Simulation summary

We ran DFT-PBE on FeCoB2 (Pmn2_1) ((001) biaxial strain, ε = +1.5%) and found that its longest center-to-vertex distance in the B coordination polyhedron is 1.823 angstrom and its lattice strain perpendicular to the (001) planes is -1.159 %.